First-principles data

## As2 S1 Sc8 Se5 (space group Immm, orthorhombic)
r2SCAN meta-GGA results
cell volume V (32 atoms): 646.7 Å³